According to DFT (r2SCAN), CaY4S6 (space group Cmcm) has a volume of the unit cell (Z = 4) of 1003 Å³. According to PBE+D3(BJ), 2H-PbI2 has a volume of the unit cell of 125.3 Å³ and a number of formula units Z of 1. At the RPBE+SOC level, Pb2Bi (space group P6/mmm) shows a volume of the unit cell (Z = 1) of 102.6 Å³ and a volume per atom of 34.20 Å³. At the r2SCAN+U level, Ti3V2W(PO4)6 (space group R3) shows a volume of the unit cell (hexagonal axes, Z = 3) of 1346 Å³. According to DFT (r2SCAN), Ga4Sn2TeS (space group I-4) has a volume of the unit cell of 438.4 Å³ and a number of atoms in the cell of 16. At the DFT (r2SCAN) level, tetragonal USi2 shows a volume of the unit cell (Z = 4) of 224.5 Å³ and a volume per atom of 18.71 Å³. At the DFT (PBEsol) level, Mn3VAl2B4 (space group Cm) shows a volume of the unit cell (Z = 2) of 182.1 Å³. At the DFT (r2SCAN) level, SnGeSi6 (space group R3m) shows a volume of the unit cell (hexagonal axes) of 529.9 Å³, a number of formula units Z of 3 and a volume per atom of 22.08 Å³. According to DFT-LDA, SnHgS2 (space group P-4m2) has a volume of the unit cell (4 atoms) of 113.2 Å³. According to rev-vdW-DF2, HfSe2 (space group R-3m) has a volume of the unit cell (hexagonal axes, 9 atoms) of 230.1 Å³ and a volume per atom of 25.57 Å³. At the optB88-vdW level, SiGe (space group P63/mmc) shows a volume of the unit cell (4 atoms) of 77.33 Å³ and a volume per atom of 19.33 Å³. At the BLYP level, SrZnGa2Sn (space group Imm2) shows a volume of the unit cell of 255.3 Å³ and a number of atoms in the cell of 10. According to DFT-LDA, Ga3SbTe6 (space group R3m) has a volume of the unit cell (hexagonal axes, Z = 3) of 808.9 Å³ and a volume per atom of 26.96 Å³. At the PET-OMat-S+D3(BJ) (machine-learned potential) level, α-quartz GeO2 (space group P3221) shows a volume of the unit cell of 123.4 Å³ and a number of atoms in the cell of 9. At the DFT (PBEsol) level, AlPb2NbO6 (space group Pmm2) shows a volume of the unit cell (10 atoms) of 121.6 Å³ and a volume per atom of 12.16 Å³. At the DFT (r2SCAN) level, CaSn(BO3)2 (space group P-31c) shows a volume of the unit cell of 221.2 Å³ and a number of formula units Z of 2. According to DFT (PBE), ZrSi (space group Cmmm) has a volume of the unit cell of 72.99 Å³, a number of formula units Z of 2 and a volume per atom of 18.25 Å³. At the r2SCAN+D3(BJ) level, MgCd3Hg2Se2Te4 (space group P1) shows a volume of the unit cell (Z = 1) of 385.8 Å³. At the DFT (PBEsol) level, PbZnS2 (space group R-3m) shows a volume of the unit cell (hexagonal axes, Z = 3) of 244.1 Å³. At the DFT (r2SCAN) level, BaMg3Zn2 (space group P6/mmm) shows a volume of the unit cell (Z = 1) of 151.1 Å³. At the hybrid DFT (HSE06) level, ScPt2In (space group P4/mmm) shows a volume of the unit cell (Z = 1) of 70.40 Å³. According to PBEsol+U, TaSbO5 (space group Pmmm) has a volume of the unit cell (Z = 2) of 196.9 Å³ and a volume per atom of 14.06 Å³. At the DFT (PBEsol) level, CaRu2PAs (space group I4mm) shows a volume of the unit cell of 166.9 Å³ and a number of formula units Z of 2. According to DFT (r2SCAN), Y5Mg13Cu5 (space group Cmcm) has a volume of the unit cell of 2006 Å³ and a number of atoms in the cell of 92. At the r2SCAN+rVV10 level, BiTeI (space group P3m1) shows a volume of the unit cell of 115.3 Å³ and a number of formula units Z of 1. At the r2SCAN+U level, ZrV2O6 (space group C2/m) shows a volume of the unit cell (Z = 2) of 202.5 Å³. At the PET-MAD-S 1.6 (machine-learned potential) level, HgCd2ZnTe4 (space group I-4) shows a volume of the unit cell of 535.1 Å³ and a number of atoms in the cell of 16. At the DFT (r2SCAN) level, ScPt2 (space group Fd-3m) shows a volume of the unit cell of 416.6 Å³, a number of formula units Z of 8 and a volume per atom of 17.36 Å³. According to DFT (r2SCAN), Na2CmF6 (space group P-3) has a volume of the unit cell of 222.5 Å³ and a number of atoms in the cell of 18. According to DFT (r2SCAN), Y2CuAl (space group Amm2) has a volume of the unit cell of 186.8 Å³ and a number of formula units Z of 2. According to PET-OMat-S (machine-learned potential), Fe13In2Ga (space group Amm2) has a volume of the unit cell (Z = 2) of 414.2 Å³. According to r2SCAN+U+rVV10, Tl2BaMnCl6 (space group P21/c) has a volume of the unit cell (Z = 2) of 586.0 Å³.